1. monoclinic As2Se3(010)/sulvanite-type Cu3TaTe4(110) interface: r2SCAN+rVV10 ideal work of separation (W_sep) 0.45 J/m², shortest nearest-neighbor distance across the interface 2.36 Å, interface dipole Δ -0.25 eV
2. Hf3PtSe8 (P-3m1), -4.5% biaxial strain in the (0001) plane, other dimensions held: HSE06+D3(BJ) calculated band-gap energy 0.34 eV
3. alpha-KGdW2O8: HSE06 calculated Eg (direct) 5.24 eV, calculated Eg (with SOC) 5.20 eV; vs expt.: band gap = 4.05 eV
4. Fe5Co2Ni5 (C2/m): MACE-MPA-0 (machine-learned potential) GH 77.59 GPa, isotropic Young's modulus in the Voigt–Reuss–Hill (VRH) scheme 202.7 GPa, isotropic Poisson ratio (VRH) 0.306, polycrystalline longitudinal elastic wave velocity vl 5.760 km/s, isotropic aggregate VS 3.046 km/s, Debye temperature from elastic wave velocities 450.0 K
5. FeB-type YbAg: r2SCAN Im ε_inter at ħω = 3 eV 5.1, Im ε_inter at ħω = 5 eV 2.9
6. V5GaC2 (Immm), (001) surface: r2SCAN surface formation energy 2.43 J/m²
7. Na5CrBr8 (Cmmm): r2SCAN+U+rVV10 depth of the other spin channel's band edge below the valence band maximum 0.01 eV, spin splitting between the conduction band edges 1.60 eV
8. CuBr2 (C2/m): r2SCAN+rVV10 magnetic moment 0.00 μB per atom
9. Zn3Al2S6 (R3): r2SCAN formation energy per atom -1.10 eV atom⁻¹
10. cementite-type Co3C, T = 300 K: r2SCAN (remark: metallic, and in good metals electrons carry most of the heat; the lattice part leaves out scattering by electrons, so may be too high) lattice thermal conductivity κL of an individual 100 nm crystallite along the a axis 3.8 W/m·K, b-axis lattice thermal conductivity of a single 100 nm grain 4.0 W/m·K, single-grain lattice thermal conductivity κl (c axis, 100 nm grain) 2.9 W/m·K
11. L12 Pt3Pb (Pm-3m): r2SCAN lowest zone-centre optic mode frequency (negative when imaginary) 79.39 cm⁻¹
12. ordered Cd0.8Hg0.2S (R3m): r2SCAN formation energy per atom -0.70 eV atom⁻¹